DFT results

At the optB88-vdW level, monoclinic Li2In2SiS6 in Cc, monoclinic shows a unit cell volume of 975.5 Å³ and a number of atoms in the cell of 44.